Computed values

Formula  Symmetry  Method  Result
MgSi  Cmcm, No. 63  r2SCAN meta-GGA  shear modulus of elasticity 19.1 GPa; elastic modulus 52.4 GPa; Poisson coefficient 0.37; D$_{calc}$ 2.34 g/cm3; hydrostatic bulk modulus 66.8 GPa; elastic anisotropy (universal index) 6.0
HfZrCo$_{4}$  F$\bar{4}$3m, No. 216  r2SCAN meta-GGA  shear modulus of elasticity 83.1 GPa; elastic modulus 215 GPa; Poisson coefficient 0.29; D$_{calc}$ 10.1 g/cm3; hydrostatic bulk modulus 175 GPa; elastic anisotropy (universal index) 0.16
KNiTiS$_{3}$  P2$_{1}$/m, No. 11  r2SCAN meta-GGA  shear modulus of elasticity 28 GPa; elastic modulus 69 GPa
Y$_{7}$HfB$_{16}$  P6/mmm, No. 191  r2SCAN meta-GGA  shear modulus of elasticity 167 GPa; elastic modulus 381 GPa